First-principles data

| compound | symmetry | method | remark | result |
|---|---|---|---|---|
| perovskite EuNiO$_3$ | #62 | r2SCAN+U | - | net magnetization 1.40 μB/atom |
| La4 Sb1 Si1 Te2 | #10 | r2SCAN+rVV10 | - | bulk modulus B$_0$ 59 GPa |
| potassium calcium carbonate fluoride | #187 | DFT-r2SCAN | - | calculated band-gap energy 4.97 eV |
| Ag1 F2 K1 | #166 | DD-r2SCANH | - | calculated band-gap energy 6.46 eV |
| monolayer SnO on Pd(111) | - | r2SCAN+rVV10 with HSE06 band edges | the sheet didn't stay whole; this method failed a lab check: a barrier's change between two contacts, against spectra | Schottky barrier Φ$_n$ 1.86 eV; Schottky barrier Φ$_p$ 2.13 eV |
| TiTa3Nb4 | P4/mmm | PET-OMat-S (machine-learned potential) | - | lowest ω$_{opt}$(Γ) (< 0 if imaginary) 83.48 1/cm |
| Mg6Au5Ge | Cmmm | DFT-r2SCAN | - | average volume per atom 17.7 A^3/atom |
| Sc2 Sn1 Zr1 | #123 | DFT-r2SCAN | - | ε$_2$^inter(3 eV) 9.8; ε$_2$^inter(5 eV) 10 |
| non-crystalline tin germanium indium oxide (Sn$_{0.43}$Ge$_{0.29}$In$_{0.28}$O$_{1.86}$) | - | r2SCAN+rVV10 | a learned potential made the glass | clamped-ion relative permittivity 4.05; zero-frequency dielectric constant 13.7 |
| Ca1 N4 Zn1 Zr2 | #63 | DFT-r2SCAN | - | phonon cut-off frequency ν$_{max}$ 788 1/cm; highest zone-center longitudinal optical phonon frequency 788 1/cm; mean vibrational frequency 333 1/cm; Debye temperature from the mean phonon frequency 638 K; largest phonon band gap 10 1/cm; phonon zero-point energy E$_{ZP}$ 61.9 meV atom⁻¹ |
| O4 Ta1 Tl1 | #13 | DFT-HSE06 | doubtful: it includes the strain energy of another functional's geometry | enthalpy of formation -2.02 eV atom⁻¹ |
| Mg1 Te3 Zn2 | #44 | r2SCAN+D3(BJ)-ATM | - | average volume per atom 29.8 A^3/atom |
| LiCu3TiTe4 | P-43m | DFT-r2SCAN | - | mass density 5.56 g cm⁻³; decomposition energy ΔE$_d$ (compound minus competing phases) -4 meV atom⁻¹; E$_{coh}$ 3.55 eV atom⁻¹ |
| V2Ga | I4/mmm | DFT-HSE06 | - | calculated band-gap energy 0.00 eV |
| Gd4Ru6O19 | I23 | DFT-r2SCAN | - | relative change in magnetic moment per unit volumetric strain, (dM/M)/(dV/V) 0.04; hydrostatic bulk modulus 133 GPa |
| As3 Sc1 Sr3 | #62 | DFT-HSE06 | - | calculated minimum vertical gap between the valence and conduction bands 2.00 eV; calculated fundamental gap including spin–orbit effects 1.81 eV |